First-principles data

Calculations on p-type carriers in Ba4Ti3O10 in #42 with HSE06+SOC yield a Seebeck coefficient at 300 K (doping 1e+18 per cm³) of 770 μV/K, a Seebeck coefficient at 300 K (doping 1e+19 per cm³) of 571 μV/K, a Seebeck coefficient at 300 K (doping 1e+20 per cm³) of 372 μV/K and a Seebeck coefficient at 300 K (doping 1e+21 per cm³) of 170 μV/K.

Calculations on the (110) surface of Cu2HgSnTe2Se2 in C2 (ending in Se over Cu, Se and Sn) with r²SCAN+rVV10 yield a work function of 5.73 eV.

With DFT-PBEsol, we obtain for CoPd3In2 in Cm (on the lattice of CoCu3In2) a net magnetic moment of 0.20 μB/atom.

Calculations on I-42d AgAlSe2(110) on R-3m YOF(0001) with r²SCAN+rVV10 with HSE06 band edges yield a valence offset (film less substrate) of 2.72 eV and a conduction offset (film less substrate) of -1.63 eV.

With r²SCAN with HSE06 band edges, we obtain for the Ge vacancy (V(Ge)) in SnGe3O8 in #71 (2b (0 0.5 0.5), allowed μi giving the lowest defect E_form) (remark: further charges may be stable) a formation energy with Fermi level in mid gap of 8.05 eV.

With r²SCAN+U, we obtain for the (11-20) surface of La2MgVO6 in R-3 (ending in O over O and O) a surface energy of 1.21 J/m2.

With DFT-HSE06, we obtain for AlPtCu4 in #216 (in the unit cell of MgPtCu4) a density of states within about 0.2 eV of the Fermi level of 0.273 states/eV per atom.

Calculations on HfTaCu2Ge4 in P4mm with DFT-r2SCAN yield a nearest neighbours (Cu–Ge) of 2.46 Å, a nearest neighbours (Ge–Ge) of 2.62 Å, a nearest neighbours (Ta–Ge) of 2.74 Å and a nearest neighbours (Hf–Ge) of 2.75 Å.

With r²SCAN+rVV10 with HSE06 band edges, we obtain for monolayer PdSe2 on a Nb(110) electrode (remark: the sheet didn't stay whole; this method failed a lab check: a barrier's change between two contacts, against spectra) an electron barrier of 1.013 eV and a hole barrier of 1.232 eV.

Calculations on TlAcCl in R-3m with r²SCAN+rVV10 yield an electron mass (in the ab plane) of 0.19 m_e and an electron mass (along c) of 0.58 m_e.

Calculations on BeZnSn2As4 in #121 with r²SCAN+rVV10 yield a net magnetic moment of 0.00 μB/atom.

With DFT-r2SCAN, we obtain for Ba4YMn3O12 in #166 a volume of 13.8 Å³/atom.